Simulation summary

Formula; Space group; System; Theory; Vacuum work function [eV]
SnNaCs(0001) surface; No. 164; -; r2SCAN+rVV10; 2.0
Y6C3S2(10-1) surface; No. 12; outermost layer 3 Y, subsurface C3S2; DFT (r2SCAN); 2.6